Task: estimate the r2SCAN+U result for PbCd₂MnO₆ (P2₁/c, no. 14).
Answer: hull distance 67 meV atom⁻¹, theoretical density 8.22 g/cc and heat of formation with spin-orbit effects included -1.368 eV atom⁻¹

Q: What does DFT-r2SCAN give for Mg₅(BO₃)₃F (Pnma, no. 62)?
A: The hull distance is 0.0 meV atom⁻¹, the cohesive energy is 5.95 eV atom⁻¹ and the theoretical density is 3.12 g/cc.
In the lab, Mg5(BO3)3F (Pnma) shows a density of 3.1 g/cm³ (calculated from X-ray cell, X-ray diffraction).

Task: estimate the DFT-r2SCAN result for Ag₂TiTeO₆ (R3, no. 146).
Answer: hull distance 0.0 meV atom⁻¹, cohesive energy 4.45 eV atom⁻¹, theoretical density 6.15 g/cc and heat of formation with spin-orbit effects included -1.468 eV atom⁻¹

Q: What does r2SCAN+rVV10 give for BaSnP₂ (I4̄2d, no. 122)?
A: The hull distance is 66 meV atom⁻¹, the cohesive energy is 3.90 eV atom⁻¹, the theoretical density is 4.59 g/cc and the heat of formation with spin-orbit effects included is -0.706 eV atom⁻¹.